trigonal Ti2RhAl3 (P3m1) | HSE06 | density of states within about 0.2 eV of the Fermi level 0.368 states/eV per atom | shear modulus (Hill average) 51.48 GPa | Young's modulus (Hill average) 134.8 GPa | elastic constant C11 180.4 GPa | elastic constant C12 96.62 GPa | elastic constant C13 56.57 GPa
RhPt2Ga2 (P-3m1) | AM05 | density of states within about 0.2 eV of the Fermi level 0.217 states/eV per atom
orthorhombic CaIrIn2 (Cmcm), (010) surface, 10.4 Å film | PBEsol (remark: doubtful) | density of states within about 0.2 eV of the Fermi level 0.499 states/eV per atom
LaCo2SiN (Cmcm), on the lattice of LaMn2SiN | PBEsol | density of states within about 0.2 eV of the Fermi level 0.838 states/eV per atom | spin polarisation near the Fermi level 29.83 %
trigonal Nb2Au4Cd3 (P-3m1), on the lattice of Zr2Au4Cd3 | HSEsol | density of states within about 0.2 eV of the Fermi level 0.426 states/eV per atom
orthorhombic Sn2Pb2CGe3 (Pmm2) | HSE06 | density of states within about 0.2 eV of the Fermi level 0.118 states/eV per atom
cubic Sr6In2O (Fm-3m), +1% uniaxial strain along [111] | HSE06 | density of states within about 0.2 eV of the Fermi level 1.009 states/eV per atom | energy relative to the unstrained cell 0.542 meV/atom | uniaxial stress, positive in tension 0.530 GPa
rhombohedral Ti2CS (R3m) | LDA (remark: doubtful: the average over energy may be far from the value at the Fermi level itself, and can even change the other way) | density of states within about 0.2 eV of the Fermi level 0.157 states/eV per atom
SrCaCl2 (R-3m) | r2SCAN | density of states within about 0.2 eV of the Fermi level 0.364 states/eV per atom | mean Fermi velocity 2.567 10⁵ m/s
cubic SnS (Pm-3m) | mBEEF | density of states within about 0.2 eV of the Fermi level 0.467 states/eV per atom | mean Fermi velocity 5.687 10⁵ m/s
tetragonal Rb2TaBr2I4 (I4/mmm) | WC (remark: doubtful: a missing or small moment may come from starting with too little spin, or none) | density of states within about 0.2 eV of the Fermi level 0.945 states/eV per atom
NbNi2 (Fd-3m), -0.8% biaxial strain in the (001) plane | r2SCAN | density of states within about 0.2 eV of the Fermi level 1.643 states/eV per atom | energy relative to the unstrained cell 1.656 meV/atom | mean in-plane stress, positive in tension -2.518 GPa
orthorhombic AgSn2Te3 (Immm), +1% uniaxial strain along [010] | rMS-RPBEl | density of states within about 0.2 eV of the Fermi level 0.383 states/eV per atom | energy relative to the unstrained cell 0.888 meV/atom | uniaxial stress, positive in tension 0.845 GPa
CoIn2 (P4/mmm) | WC | density of states within about 0.2 eV of the Fermi level 0.685 states/eV per atom | mean Fermi velocity 4.774 10⁵ m/s
tetragonal CoSi2 (I4/mcm), at 3 GPa | PBEsol | density of states within about 0.2 eV of the Fermi level 0.337 states/eV per atom
tetragonal MnPd2PtNi4 (P4/mmm) | PBEsol | density of states within about 0.2 eV of the Fermi level 1.483 states/eV per atom | spin polarisation near the Fermi level -39.41 % | largest spin moment on one atom 3.474 μB | orbital moment of the most magnetic element 0.006 μB | shear modulus (Hill average) 87.77 GPa | Young's modulus (Hill average) 229.9 GPa